Compound	Space group	System	Method	Remark	Mean atomic volume [A^3/atom]
hexagonal Zr2TiZn6	P6/mmm	-	DFT (r2SCAN)	-	16.4
Pt5InP	P4/mmm	-	DFT (r2SCAN)	-	15.8
orthorhombic VMnCoPt	Pmmm	-	DFT-PBEsol	doubtful	12.1
monoclinic Zr8TeSe2S	P2/m	(2,2) superlattice	DFT-PBEsol	-	21.4
orthorhombic Si7C	Amm2	(010) biaxial strain, ε = -1%	DFT-PBEsol	-	17.0
monoclinic Al2UO6	C2/m	-	DFT (r2SCAN)	-	10.7
monoclinic In6GaBi2	C2/m	-	r2SCAN+rVV10	-	27.1
cubic CrMn2Pt	Fm-3m	-	PET-OMat-S (machine-learned potential)	-	14.1
orthorhombic Ti5Mo	Cmmm	-	hybrid DFT (HSE06)	-	16.9
Pd2GaSb	P21/m	no spin	DFT (r2SCAN)	-	18.0
cubic CsTlMnCl6	F-43m	-	HSEsol	-	29.0
monoclinic RbPuBrCl3	C2/m	-	r2SCAN+rVV10	-	30.6
cubic ZrFeCo4	F-43m	(001) biaxial strain, ε = -3.6%	DFT (LDA)	-	11.4
Ag2ZnTiTe4	I-42m	-	DFT (r2SCAN)	-	30.8
trigonal SrAs2O6	P-31m	-	r2SCANh	-	12.3
tetragonal HfFe4As2	P4_2/mnm	-	DFT (r2SCAN)	-	13.9
monoclinic Bi6ZnO8(SO4)2	C2	-	DFT (r2SCAN)	-	14.4
Al2TeO6	P42/mnm	-	DFT (r2SCAN)	-	9.6
tetragonal La2Rh4AuAs3	P-4m2	-	DFT (r2SCAN)	-	18.9
trigonal Ga3AlSbAs3	P3m1	-	r2SCANh	-	24.1
tetragonal plutonium diselenide	P4/nmm	(001) biaxial strain, ε = +1%	DFT (r2SCAN)	-	24.1
monoclinic NaLi2Lu3S6	C2/m	-	PET-OMat-S (machine-learned potential)	-	20.4
Sr5O4(O2)	C2/m	-	hybrid DFT (HSE06)	-	16.4
tetragonal MgNiPtZn	I-4m2	-	DFT (r2SCAN)	-	13.7